Calculated properties

AsNbO$_4$ [I4$_1$/a, no. 88] / r²SCAN+rVV10 / volume of the conventional unit cell 265.9 Å³ / number of atoms in the cell 24
IrNb$_2$S$_6$ [C2/m, no. 12] / r²SCAN+rVV10 / unit cell volume (18 atoms) 352.3 Å³